Within spin-polarised G₀W₀@r²SCAN (with PBEsol+U's spin-orbit coupling added), CrTiTaO6 in P42nm (start: r²SCAN) is found to have a band gap by G0W0 from r2SCAN with spin-orbit coupling of 2.94 eV, a splitting of the conduction edge between the spins by G0W0 from r2SCAN with spin-orbit coupling of 0.00 eV and a margin from the conduction edge up to the lowest empty d level by G0W0 from r2SCAN with spin-orbit coupling of 0.00 eV.
LiScBr4 in P2/m was studied in HSE06, where its calculated band gap equals 3.60 eV.